Calculated properties

(001)-oriented orthorhombic Al$_{6}$Rh$_{5}$Ru surface in Immm, orthorhombic, film thickness 18.9 Å | DFT-r2SCAN | calculated band gap: 0.0 eV
KPd2F5 in Pnma | DFT-r2SCAN | calculated least direct gap: 1.06 eV